Calculated properties

Calculations on ZrPtH (space group Cmcm) with r2SCAN yield a net magnetic moment of 0.00 μB per formula unit.
Calculations on Li3MnOF3 (space group P4/mmm) with r2SCAN+U yield a total magnetization per formula unit of 0.00 μB.
With r2SCAN, we obtain for BaCuTe2O7 (space group Ama2) a net moment per formula unit of 0.00 μB.
Calculations on YFe6Al6 (space group Immm) with r2SCAN yield a total magnetic moment of 12.28 μB per formula unit.
With PBE0-1/3, we obtain for H4CoO2F2 (space group C2/m) (remark: other calculations of this phase find no net moment) a net moment per formula unit of 3.00 μB.
Calculations on SrBi3Fe3TiO12 (space group R3) with r2SCAN+U yield a net magnetic moment of 0.00 μB/formula unit.
With r2SCAN, we obtain for Zr3Fe8Ir (space group R3m) a total spin moment per formula unit of 17.79 μB.
Calculations on α-alumina with PBE yield a net moment of 0.00 μB/formula unit.
Calculations on UTi2N2 (space group P-3m1) with r2SCAN yield a net magnetic moment of 0.38 μB per formula unit.
With LDA, we obtain for ZnCr2O4 (zinc chromite) (space group I4_1/amd) a net moment of 0.00 μB/formula unit.
With r2SCAN+rVV10, we obtain for Pb3Al3SbSi2O14 (space group P321) a net magnetic moment of 0.00 μB/formula unit.
With HSE06, we obtain for TlTiOSe (space group Pmm2) (remark: doubtful: the k-mesh, or the interpolation on it, may be too coarse; another spin order may be lower) a magnetic moment of 0.62 μB/formula unit.
Calculations on Tl2SeO3 (thallium selenite) (space group P-3m1) with r2SCAN+rVV10 yield a total spin moment of 0.00 μB per formula unit.
Calculations on YSc2O4 (space group Cmcm) with r2SCAN yield a total magnetic moment per formula unit of 0.00 μB.
Calculations on Mn4Pd3Pt (space group P4/mmm) with HSE06 (remark: not the ground state) yield a total magnetic moment of 18.91 μB/formula unit.
Calculations on LiRu2O4 (space group Fd-3m) with r2SCAN yield a net magnetic moment of 3.00 μB/formula unit.
With r2SCAN, we obtain for ZrMnZn11 (space group C2/m) a total spin moment of 0.00 μB per formula unit.
Calculations on TaZr3Co4 (space group Pmmm) with BEEF-vdW (remark: another spin order may be lower) yield a net magnetic moment of 0.88 μB per formula unit.
Calculations on Nb3Cr3N (space group Fd-3m) with r2SCAN yield a total spin moment of 0.67 μB per formula unit.
With r2SCAN+rVV10, we obtain for 2H-niobium ditelluride (remark: the magnetic order is undecided) a magnetic moment per formula unit of 0.00 μB.
Calculations on CsScTe2 (space group R-3m) with r2SCAN+rVV10 yield a net magnetic moment of 0.00 μB per formula unit.
Calculations on MnTiVS4 (space group Cm) with r2SCAN (remark: other calculations of this phase find no net moment) yield a net moment per formula unit of 7.97 μB.
Calculations on MnFe2Pt2Pd (space group P4/mmm) with PBEsol (remark: another spin order may be lower) yield a total magnetic moment per formula unit of 10.49 μB.
Calculations on Tl2VCl3F3 (space group Fmm2) with SCAN+rVV10 (remark: another spin order may be lower) yield a net moment per formula unit of 1.00 μB.